First-principles data

| Formula | Symmetry | Functional | Result |
|---|---|---|---|
| Sr₃As₂O | Pbam | r2SCAN+rVV10 | volume of the unit cell 584.6 Å³; number of formula units Z 4; volume per atom 24.36 Å³ |
| La₂AlCd | Cmmm | PET-MAD-S 1.6 (machine-learned potential) | volume of the conventional unit cell 231.1 Å³; number of formula units Z 2 |
| Mg₆GeSe₈ | Fm3̄m | DFT-r2SCAN | unit cell volume 1295 Å³; number of formula units Z 4 |
| LaHf₃Bi₅ | P6̄2m | PET-OMat-S (machine-learned potential) | unit-cell volume 367.5 Å³; number of atoms in the cell 9; volume per atom 40.83 Å³ |
| LaTi₃O₆ | C2/c | r2SCAN+U | cell volume V 969.6 Å³; number of atoms in the cell 80 |
| AlGaGeO₅ | Cmc2₁ | MACE-MPA-0+D3(BJ) (machine-learned potential) | unit cell volume 334.2 Å³; number of formula units Z 4 |
| ScPt₂Ge | Cmcm | DFT-HSE06 | cell volume V (16 atoms) 264.7 Å³; volume per atom 16.54 Å³ |
| Re₃S₅Se | P3m1 | r2SCAN+D3(BJ)-ATM | cell volume (9 atoms) 169.0 Å³ |
| ZrAuAl | F4̄3m | PET-OMAD-S (machine-learned potential) | volume of the conventional unit cell (12 atoms) 244.6 Å³ |
| Mg₂Zn₃CdO₆ | P1 | DFT-PBEsol | unit cell volume (12 atoms) 149.2 Å³ |
| GaRhO₃ | Cmc2₁ | r2SCAN+rVV10 | unit cell volume (Z = 4) 213.6 Å³; volume per atom 10.68 Å³ |
| GeScInSe₄ | I4̄m2 | DFT-PBEsol | unit-cell volume 327.8 Å³; number of formula units Z 2 |
| KTaO₃ | P4mm | r2SCAN-L | volume of the unit cell (Z = 1) 64.13 Å³ |
| V₄P₃S | P6₃/mmc | DFT-r2SCAN | unit-cell volume 226.7 Å³; number of formula units Z 2 |
| tetragonal Fe2As | P4/nmm | OFR2 | unit cell volume 78.18 Å³; number of formula units Z 2; volume per atom 13.03 Å³ |
| ScInSi₂O₇ | C2/m | DFT-PBEsol | unit cell volume 519.9 Å³; number of formula units Z 4; volume per atom 11.81 Å³ |
| Na₂AlF₆ | P2₁/c | DFT-r2SCAN | volume of the unit cell (18 atoms) 238.3 Å³ |
| NiZn₃ | I4/mmm | DFT-r2SCAN | cell volume (Z = 2) 100.6 Å³ |
| ZrHf₃C₄ | Pmmm | DFT-r2SCAN | unit cell volume (8 atoms) 101.1 Å³ |
| KIn₂ | Imma | r2SCAN+SOC | volume of the conventional unit cell (12 atoms) 382.1 Å³ |
| MnFeSbO₆ | P312 | r2SCAN+U | unit cell volume (Z = 1) 94.05 Å³ |
| NaScTiSnO₆ | R3 | DFT-r2SCAN | conventional cell volume (hexagonal axes) 344.7 Å³; number of formula units Z 3 |
| Mg6Pd8SbAs | P2/m | DFT-r2SCAN | unit cell volume 255.7 Å³; number of atoms in the cell 16 |
| CaLa₂Ag₂Al₇ | R3̄m | DFT-r2SCAN | unit-cell volume (hexagonal axes) 752.4 Å³; number of formula units Z 3 |
| RhPt₂ | I4₁/amd | PET-MAD-S 1.6 (machine-learned potential) | conventional cell volume 355.8 Å³; number of atoms in the cell 24 |
| RhTe₂ | C2/m | DFT-r2SCAN | unit cell volume 434.0 Å³; number of formula units Z 6 |
| VO2F | P1 | DFT-r2SCAN | cell volume V 99.68 Å³; number of formula units Z 2 |
| CuHg2InS4 | Pmn21 | DFT-r2SCAN | conventional cell volume 376.5 Å³; number of formula units Z 2; volume per atom 23.53 Å³ |
| Ag₆Au | Fmmm | GFN1-xTB (tight binding) | cell volume V 532.6 Å³; number of formula units Z 4 |
| SrRh2H6 | Fd-3m | DFT-r2SCAN | conventional cell volume 676.1 Å³; number of formula units Z 8 |
| La2Au2In | P4/mbm | r2SCAN+rVV10 | conventional cell volume (10 atoms) 262.8 Å³ |
| CaInAlSe₄ | I4̄ | DFT-HSE06 | unit cell volume 418.4 Å³; number of atoms in the cell 14 |